{"compound": "Y8RhZn2", "space_group": "C2/m", "method": "r2SCAN", "field gradient Vzz (Rh) [×10²¹ V/m²]": -4.47, "field gradient's asymmetry (Rh)": 0.33, "field gradient Vzz (Zn) [×10²¹ V/m²]": -4.13, "field gradient's asymmetry (Zn)": 0.45, "quadrupole coupling size (Zn) [MHz]": 12.2, "highest NQR line (Zn) [MHz]": 3.53}
{"compound": "GeBi2SeTe3", "space_group": "R3m", "system": "+1.2% biaxial strain in the (11-20) plane", "method": "r2SCAN+rVV10", "lowest optical phonon at the zone centre (negative if imaginary) [cm⁻¹]": 28.53}